Simulation summary

PET-OMat-S (machine-learned potential) predicts that ZrRuN2 (space group R-3m, no. 166) has a conventional cell volume (hexagonal axes, Z = 3) of 128.3 Å³ and a volume per atom of 10.69 Å³.
PET-MAD-S 1.6 (machine-learned potential) predicts that BeZnGeTe4 (space group I-4) has a conventional cell volume of 401.8 Å³, a number of atoms in the cell of 14 and a volume per atom of 28.70 Å³.
r2SCAN+rVV10 gives PbMg6Se8 (space group Fm-3m, no. 225) a conventional cell volume of 1316 Å³, a number of formula units Z of 4 and a volume per atom of 21.94 Å³.
r²SCAN predicts that In2ZrN2 (space group P-3m1) has a conventional cell volume (Z = 1) of 87.80 Å³.
GGA-PBEsol gives Ni5Al4Sn (space group P4/mmm) a conventional cell volume (10 atoms) of 124.7 Å³.
N12 gives HfZrAsP (space group R3m, no. 160) a conventional cell volume (hexagonal axes, 12 atoms) of 215.9 Å³ and a volume per atom of 17.99 Å³.
GGA-PBE predicts that wurtzite zinc(II) selenide has a conventional cell volume of 94.49 Å³ and a number of atoms in the cell of 4.
r2SCAN-L predicts that B6P (boron subphosphide) (space group R-3m, no. 166) has a conventional cell volume (hexagonal axes) of 366.2 Å³, a number of formula units Z of 6 and a volume per atom of 8.720 Å³.
HSE predicts that ordered Hg0.5Zn0.5Se (space group P3m1, no. 156) has a conventional cell volume (8 atoms) of 210.1 Å³.
rVV10 predicts that LaH2I (space group R-3m, no. 166) has a conventional cell volume (hexagonal axes) of 503.8 Å³, a number of formula units Z of 6 and a volume per atom of 20.99 Å³.
r2SCAN+D4 gives Ga2Al2SiO8 (space group C2/m, no. 12) a conventional cell volume of 260.0 Å³ and a number of formula units Z of 2.
HSE gives Cu2MgI4 (space group Cmmm, no. 65) a conventional cell volume of 394.7 Å³, a number of atoms in the cell of 14 and a volume per atom of 28.19 Å³.
r²SCAN predicts that ZrTaAlC (space group P-6m2) has a conventional cell volume of 125.0 Å³, a number of formula units Z of 2 and a volume per atom of 15.62 Å³.
GGA-PBE predicts that MgZnW2O8 (space group P2) has a conventional cell volume of 135.8 Å³ and a number of formula units Z of 1.
r²SCAN gives In3Pb2Se2 (space group R-3m) a conventional cell volume (hexagonal axes, 21 atoms) of 586.1 Å³.
r2SCAN+rVV10 gives In2SnO5 (space group Cmcm) a conventional cell volume (32 atoms) of 449.3 Å³.
r²SCAN gives zircon-type ZrSiO4 a conventional cell volume (24 atoms) of 263.0 Å³ and a volume per atom of 10.96 Å³.
r²SCAN gives Pb3ZnS2Se2 (space group R3m, no. 160) a conventional cell volume (hexagonal axes) of 621.9 Å³, a number of atoms in the cell of 24 and a volume per atom of 25.91 Å³.
GGA-PBEsol predicts that LiNaTa2O6 (space group P4/mmm, no. 123) has a conventional cell volume of 122.6 Å³ and a number of formula units Z of 1.
r²SCAN predicts that Ac2CuIrO8 (space group P-1, no. 2) has a conventional cell volume (Z = 1) of 192.6 Å³.
r²SCAN predicts that NaCl-type thorium monoselenide has a conventional cell volume of 209.9 Å³, a number of formula units Z of 4 and a volume per atom of 26.24 Å³.
MACE-MPA-0+D3(BJ) (machine-learned potential) predicts that Hf3GeO8 (space group C2/m) has a conventional cell volume (Z = 2) of 282.4 Å³.
r²SCAN gives NbRu2Be (space group Fm-3m, no. 225) a conventional cell volume (Z = 4) of 216.2 Å³.
r²SCAN gives SrGa2As2 (space group R-3m, no. 166) a conventional cell volume (hexagonal axes) of 366.8 Å³, a number of formula units Z of 3 and a volume per atom of 24.45 Å³.